{"compound": "Pd8Si2Sb", "space_group": "C2/m", "method": "DFT-r2SCAN", "DOS(E_F) (with SOC) [per eV per atom]": 0.39}
{"compound": "Zr2CrRh", "space_group": "P4/mmm", "method": "DFT-r2SCAN", "plasma frequency ω_p [eV]": 2.93, "RMS Fermi velocity [×10⁵ m/s]": 3.84, "ρλ [×10⁻¹⁶ Ω m²]": 22.8, "lowest free-carrier plasma energy [eV]": 1.59, "maximum plasma energy ħω_p [eV]": 3.41, "best-axis ρλ [×10⁻¹⁶ Ω m²]": 16.8}